At the TM level, Ti$_2$ZrVGe$_2$ (P$\bar{4}$m2) shows a volume of the conventional unit cell (Z = 1) of 99.46 Å³ and a volume per atom of 16.58 Å³.
According to r²SCAN+rVV10, KYI3 (P63/m) has a unit-cell volume of 401.2 Å³ and a number of formula units Z of 2.